Simulation summary

Crystal  Symmetry  Method  Result  measured
rutile MnF2  P42/mnm  r2SCAN+U  bandgap pressure coefficient α_P -1.4 meV/GPa; theoretical volumetric deformation potential of the energy gap 0.13 eV; theoretical derivative of the smallest direct gap with respect to ln V -0.03 eV; d(log moment)/d(log volume) 0.06; bulk modulus 92.6 GPa  bulk modulus = 89.44 GPa (rutile, 293 K, adiabatic, Hill average of single-crystal constants, pulse ultrasonic)
β-germanium diselenide  -  r2SCAN+rVV10  bandgap pressure coefficient α_P 9.4 meV/GPa; theoretical volumetric deformation potential of the energy gap -0.12 eV; theoretical derivative of the smallest direct gap with respect to ln V -0.14 eV; bulk modulus 12.6 GPa  -
BiNbO4 (bismuth niobate)  C2/c  r2SCAN  bandgap pressure coefficient α_P 83.9 meV/GPa; theoretical volumetric deformation potential of the energy gap -3.14 eV; bulk modulus 37.4 GPa  -
AgBi2Se3Cl  P2_1/m  r2SCAN+rVV10  bandgap pressure coefficient α_P -21.9 meV/GPa; theoretical volumetric deformation potential of the energy gap 1.09 eV; theoretical derivative of the smallest direct gap with respect to ln V -0.37 eV; bulk modulus 49.5 GPa  -